Crystal	Symmetry	Functional	Result
NiGaBO4	Cmcm	r2SCAN+U	E(VB) − E(VB−1) in the spin channel of the valence-band maximum 0.27 eV
La5Au	P4/mmm, tetragonal	r²SCAN	unscreened Drude plasma energy 2.82 eV; smallest principal Drude plasma energy ħω_p 1.81 eV; energy of the lowest plasmon mode 9.34 eV; plasmonic quality factor −ε1/ε2 at 633 nm 0.39; solar absorptance of an opaque sample 35 %; luminous transmittance of a 10 nm thick film 21 %